{"compound": "Ra2H2Te", "space_group": "I4/mmm", "method": "r²SCAN+rVV10", "valence-band hole effective mass within the ab plane [m_e]": 1.5, "m_h* (∥ c) [m_e]": 18}